Simulation summary

With r2SCAN, we obtain for ScMoN (P4/nmm) a total magnetic moment of 0.00 μB per formula unit. Calculations on KAgZnTe2 (Pnma) with r²SCAN+rVV10 yield a total magnetic moment of 0.00 μB per formula unit.